Computed values

Task: estimate the vdW-DF-cx result for rhombohedral C2CrNiO6 [R-3] (remark: another spin order may be lower).
Answer: magnetic moment per formula unit 2.0 μB

Q: What does r2SCAN meta-GGA give for Ir2P3H9 [R32]?
A: The magnetic moment per formula unit is 0.00 μB.

Task: estimate the r2SCAN meta-GGA result for monoclinic FLi5O4V [Cm].
Answer: magnetic moment per formula unit 0.00 μB

Task: estimate the r2SCAN meta-GGA result for rhombohedral KSbTe2 [R-3m].
Answer: magnetic moment per formula unit 0.00 μB

Task: estimate the r2SCAN meta-GGA result for tetragonal CuGe2Hf2Zn [P42/mmc].
Answer: magnetic moment per formula unit 0.00 μB

Task: estimate the HSE06+D3 result for cubic F12P4Pt [I-43m].
Answer: magnetic moment per formula unit 0.00 μB

Q: What does r²SCAN+U give for Ba2MnTiO6 [R-3m]?
A: The magnetic moment per formula unit is 0.00 μB.

Task: estimate the r²SCAN+rVV10 result for Sr2Zn2Sb3As [I4mm].
Answer: magnetic moment per formula unit 0.00 μB

Q: What does r2SCAN meta-GGA give for triclinic HgO3V [P-1]?
A: The magnetic moment per formula unit is 0.00 μB.

Task: estimate the r2SCAN meta-GGA result for tetragonal GaNa9S6 [I-4].
Answer: magnetic moment per formula unit 0.00 μB

Q: What does r2SCAN meta-GGA give for Cu3TiTe2S2 [Cmm2]?
A: The magnetic moment per formula unit is 0.00 μB.

Q: What does HSE06 hybrid DFT give for Rb2NaRuF6 [Fm-3m] (remark: other calculations of this phase find no net moment)?
A: The magnetic moment per formula unit is 1.0 μB.

Task: estimate the HSE06 hybrid DFT result for trigonal MnNi2Pt9 [P-3m1] (remark: another spin order may be lower).
Answer: magnetic moment per formula unit 9.79 μB

Task: estimate the r2SCAN meta-GGA result for hexagonal B4LuTa [P6/mmm].
Answer: magnetic moment per formula unit 0.00 μB

Task: estimate the r2SCAN meta-GGA result for Ba4CuO4 [P4/nmm].
Answer: magnetic moment per formula unit 0.00 μB

Q: What does DFT (PBEsol) give for CaMgSi [Pnma]?
A: The magnetic moment per formula unit is 0.00 μB.